Computed values

When Sr2CuSbP (Cmc21) is calculated with r2SCAN+rVV10, the N(E_F) including spin-orbit coupling is 0.36 per eV per atom.
We ran RS-DDH+SOC on LaTaO4 (Cmc2_1) (-2.4% biaxial strain in the (010) plane) and found that its computed E_g (direct) is 5.655 eV.
We ran r²SCAN on Zn2P2O7 (C2/c) and found that its magnetization M is 0.00 μ_B/atom.
When BaSrZrNbO6 (R-3) is calculated with r²SCAN, the r2SCAN high-frequency relative permittivity is 5.03.
When a self-localized electron in ZnGaAlO4 (Imma) is calculated with r²SCAN (remark: no self-trapped carrier was found), the polaron stabilization energy is 0.00 eV.
We ran r²SCAN on Ta2HgC (P6_3/mmc) and found that its E_form is -0.40 eV atom⁻¹.
We ran r2SCAN+rVV10 on a-Nb0.68La0.32O2.18 (remark: a learned potential made the glass) and found that its electronic dielectric constant is 4.36 and its static dielectric constant is 23.9.
We ran r2SCAN+rVV10 with HSE06 band edges on the C15 ZrW2(100)/tetragonal barium molybdate (001) interface (remark: this method failed a lab check: a barrier's change between two metals on one substrate) and found that its electron Schottky barrier is 0.77 eV and its hole Schottky barrier is 4.76 eV.
We ran r²SCAN on Ga2AlAsSe3 (Cm) and found that its E_form is -0.71 eV atom⁻¹.
We ran r2SCAN+U on perovskite NaUO3 (at 300 K) and found that its cutoff frequency for 50% of the phonon heat transport is 60 cm^-1 and its cutoff frequency for 90% of the phonon heat transport is 265 cm^-1.
When NbI3 (C2/m) is calculated with r2SCAN+rVV10, the E_form is -0.59 eV atom⁻¹.
We ran HSE06 on Ca6SeS5 (C2/m) and found that its lattice thermal conductivity κ_a at room temperature (Boltzmann transport, HSE06 hybrid functional) is 9.59 W m-1 K-1, its κ_L along b at room temperature (BTE, HSE06) is 9.25 W m-1 K-1, its κ_L,c (300 K, BTE, HSE06) is 9.85 W m-1 K-1, its phonon mean free path at 50% cumulative lattice thermal conductivity at room temperature (BTE, HSE06) is 45.0 nm, its average lattice thermal conductivity without isotope scattering at room temperature from the Boltzmann transport equation using HSE06 is 9.81 W m-1 K-1 and its Γ_4ph/Γ_total of heat-carrying modes (300 K, BTE, HSE06) is 10.0 %.
When Cs2Cd2SSe2 (C2/m) is calculated with r²SCAN, the lowest zone-center optical phonon frequency (negative if imaginary) is 30.66 cm^-1, the average electronic part of the relative permittivity is 4.644 and the mean long-wavelength refractive index is 2.155.
When a neutral Al vacancy defect in Hf2AlC MAX phase (P6_3/mmc) (Al-rich) is calculated with r²SCAN, the ΔE_f is 2.92 eV.
When the junction between HgZnS (Hg fraction 0.375) and AlAsP (P fraction 0.3125) (substrate: GaAs(110)) is calculated with HSE06 with spin–orbit coupling (remark: this method failed a lab check: barrier for electrons), the CBM of AlAs0.6875P0.3125 relative to Hg0.375Zn0.625S is 0.729 eV.
When the (001) facet of Ge7Si25 (P1) (top layer GeSi3, then Ge2Si2, GeSi3 and GeSi3, from the bulk band edges) is calculated with HSE06, the surface ionization energy is 5.16 eV.
We ran r²SCAN on MgHf6In (P4/mmm) and found that its interband part of Im ε(ω) at a photon energy of 3 eV is 13 and its interband part of Im ε(ω) at a photon energy of 5 eV is 6.0.
We ran LDA on Ti3Mo2Ge3C8 (P3m1) (on the lattice of Ti3Mo2Si3C8) and found that its computed energy band gap is 0.00 eV.
We ran HSE06 on ZrPtAgIn (F-43m) and found that its computed energy band gap is 0.00 eV.
We ran r²SCAN on BaBiO(BO3) (C2/m) and found that its C46 is 5.7 GPa.
We ran r²SCAN on AgSnTeS4 (Imma) and found that its N_4d(E_F) of Ag in states/(eV·Ag atom) is 0.040, its N_5s(E_F) of Sn in states/(eV·Sn atom) is 0.62, its N_5p(E_F) of Sn in states/(eV·Sn atom) is 0.026, its N_5s(E_F) of Te in states/(eV·Te atom) is 0.002, its N_5p(E_F) of Te in states/(eV·Te atom) is 0.24 and its N_3p(E_F) of S in states/(eV·S atom) is 0.31.
When a sheet of InSbO3 (R-3) (2 layers) is calculated with PBEsol+D3, the surface ionization energy is 5.37 eV.
When Ba2YAuO6 (Fm-3m) is calculated with r²SCAN, the mean Ba on-site force constant is 88 N/m, the mean Y on-site force constant is 260 N/m, the mean Au on-site force constant is 762 N/m and the mean O on-site force constant is 179 N/m.
When KVO(PO4) (P2_12_12_1) is calculated with r2SCAN+U and HSE06, the electronic part of the relative permittivity (ε_el) is 2.58, the ionic contribution to the dielectric constant is 2.88, the index of refraction is 1.61, the birefringence is 0.112, the below-gap reflectance is 0.054 and the clamped-ion polarisability is 9.66 Å³ per formula unit.